Calculated properties

Within r²SCAN, BaNi2V2O8 in R-3 is found to have a unit cell volume (hexagonal axes, 39 atoms) of 490.6 Å³.

Within vdW-DF3-opt1, Au7Ru in No. 225 is found to have a volume of the conventional unit cell (32 atoms) of 537.7 Å³.

Within PET-OMAD-S (machine-learned potential), Al2As3In in No. 119 is found to have a cell volume (12 atoms) of 294.6 Å³.

Ga8Pd2Rh in No. 12 was studied in r²SCAN, where its unit cell volume (22 atoms) equals 357.5 Å³ and its volume per atom equals 16.25 Å³.

Within PET-OMat-S+D3(BJ) (machine-learned potential), InSb3Se3Te3 in No. 6 is found to have a volume of the unit cell of 285.1 Å³, a number of atoms in the cell of 10 and a volume per atom of 28.51 Å³.

Ni3Be2Ga in P4/mmm was studied in r²SCAN, where its volume of the unit cell equals 58.62 Å³ and its number of atoms in the cell equals 6.

zincblende mercury selenide in No. 216 was studied in PET-OMat-S (machine-learned potential), where its cell volume V (Z = 4) equals 246.5 Å³.

BeMo2O7 in C2 was studied in r²SCAN, where its cell volume (Z = 2) equals 227.8 Å³.

WMoO6 in Amm2 was studied in r²SCAN, where its conventional cell volume (16 atoms) equals 225.3 Å³.

ScGaAlN3 in P3m1 was studied in GGA-PBEsol, where its unit cell volume equals 57.92 Å³ and its number of formula units Z equals 1.

Within PET-MAD-S 1.6 (machine-learned potential), AgCuIn in P-6m2 is found to have a unit cell volume (Z = 4) of 205.3 Å³.

Within rev-vdW-DF2, SbGaS2Se in Cmc21 is found to have a cell volume (20 atoms) of 506.2 Å³ and a volume per atom of 25.31 Å³.

NiCu3 in Pmmm was studied in MACE-MPA-0 (machine-learned potential), where its volume of the conventional unit cell (4 atoms) equals 46.80 Å³.

BBe2O6Ta in No. 72 was studied in r²SCAN, where its volume of the conventional unit cell equals 375.6 Å³ and its number of formula units Z equals 4.

Within PET-OMat-S (machine-learned potential), HfZrRh6 in P4/mmm is found to have a cell volume V (8 atoms) of 122.7 Å³.

Within PBE0+SOC, NbIrSi in F-43m is found to have a volume of the conventional unit cell (Z = 4) of 204.9 Å³.